DFT (r2SCAN) gives CuSbS (Pmn2₁, orthorhombic) (constrained to the CuSbSe lattice) a DOS near E_F (about ±0.2 eV) of 0.344 states/eV per atom.

r2SCAN+rVV10 with HSE06 band edges gives Cd3SeS2 (Fdd2) a p-type pinning energy E_pin(p) − E_VBM of -0.07 eV and an n-type doping limit below the CBM of -0.86 eV.

HSE06 with spin–orbit coupling gives electrons in ZrAs2O7 (C2/c) an absolute Seebeck coefficient S(T = 300 K) at doping level N = 1e+18 cm⁻³ of -554 μV K⁻¹, an absolute Seebeck coefficient S(T = 300 K) at doping level N = 1e+19 cm⁻³ of -359 μV K⁻¹, an absolute Seebeck coefficient S(T = 300 K) at doping level N = 1e+20 cm⁻³ of -186 μV K⁻¹ and an absolute Seebeck coefficient S(T = 300 K) at doping level N = 1e+21 cm⁻³ of -59 μV K⁻¹.

DFT (r2SCAN) predicts that Sc₂MoN (scandium molybdenum nitride) (R-3m, rhombohedral) has a volume per atom of 15.2 Å^3/atom.

vdW-DF-cx gives LaIrCoP₂ (lanthanum iridium cobalt phosphide) (I-4m2, tetragonal) (remark: doubtful: it includes the strain energy of another functional's geometry) a formation energy per atom of -0.95 eV/atom.

MACE-MPA-0 (machine-learned potential) gives intermetallic LuHgPb (P6₃/mmc, hexagonal) a formation energy per atom of -0.18 eV/atom.

r2SCAN+rVV10 predicts that Mg2NiP2 (Cmcm) has a magnetic moment per atom of 0.00 μB per atom.

TASK gives MgV2ZrO6 (R3) (spins ferromagnetic) a magnetic moment per atom of 0.40 μB per atom.

PBEsol+DMFT predicts that Ni5PtRh2 (I4/mmm) has a maximum PM-phase persistent d-shell moment of 0.395 μ_B, a max. d-shell μ_inst of 1.244 μ_B and a quasiparticle mass renormalisation of 1.794.

r2SCAN+rVV10 gives the hexagonal Zr(0001)/high-temperature BaSiO₃(001) interface a shortest nearest-neighbour distance across the interface of 2.12 Å and a potential step due to the interface dipole of 2.81 eV.

DFT (r2SCAN) gives titanite-type CaSi2O5 (C2/c) a modulus of rigidity of 78 GPa and a Young's modulus E of 204 GPa.

r2SCAN with HSE06 band edges predicts that an oxygen-site vacancy (V_O) in Ga₂GeO₅ (Pnnm, orthorhombic) (4g site at (0.07, 0.14, 0)) (remark: further charges may be stable; The perfect crystal gains by a distortion that a defect or a carrier set off in another calculation, so it is probably unstable at 0 K, and these numbers are for the undistorted form) has a no-phonon line energy for hole trapping by the defect in charge state 0 of 3.16 eV, a reorganization energy for hole capture by the q = 0 defect of 1.42 eV, a mean phonon energy ħω for hole capture at q = 0 of 47 meV, a HR factor S, lower limit (h⁺ capture, charge state 0) of 30.2, a classical hole capture barrier from the configuration coordinate diagram (initial charge 0) of 0.53 eV and a peak photon energy emitted if hole capture by the 0 charge state is radiative of 1.74 eV.

DFT (r2SCAN) gives Sr₃CeTh₂N₆ (strontium cerium thorium nitride) (C2/m, monoclinic) a formation energy per atom of -1.49 eV/atom.

r2SCAN+rVV10 predicts that K₂NaNbSe₄ (potassium sodium niobium selenide) (I-42m, tetragonal) has an electron DOS mass m_de of 0.97 m_0, an effective conduction band density of states (300 K) of 2.4e+19 cm⁻³, an E_CB2 − E_CB1 of 0.05 eV, an effective mass (holes) of 0.97 m_0, a hole DOS mass m_dh of 1.8 m_0 and an effective density of states in the valence band at 300 K of 6.2e+19 cm⁻³.

DFT (r2SCAN) gives Mn₅Zn₆Ge₃N₁₄ (P3, trigonal) a magnetic moment per atom of 0.00 μB per atom.

r2SCAN+rVV10 predicts that the orthorhombic Ge₂ON₂(110)/t-HfO₂(100) interface has an ideal work of separation of 2.06 J/m², a shortest nearest-neighbour distance across the interface of 1.77 Å and a potential step due to the interface dipole of 1.21 eV.